| compound | space group | case | theory | cubic force at classical thermal amplitudes (% of harmonic) | percentage contribution of four-phonon processes to the scattering of heat-carrying phonons | percentage of lattice thermal conductivity from wave-like tunnelling |
|---|---|---|---|---|---|---|
| MgB2C2 | Pnnm | at 300 K | DFT-r2SCAN | 10 | 4 | 1 |
| La₂MgO₂Se₂ | P-4m2 | absolute temperature 600 K | DFT-r2SCAN | 23 | 14 | 5 |
| Cd₂TeSe | R3m | absolute temperature 300 K | r2SCAN+rVV10 | 24 | 35 | 2 |
| Sr2MgSb2 | Cmc21 | at 600 K | r2SCAN+rVV10 | 26 | 11 | 13 |